Simulation summary

When BaZn3Al4 (P4/mmm) is calculated with PET-MAD-S 1.6 (machine-learned potential), the conventional cell volume (8 atoms) is 160.7 Å³.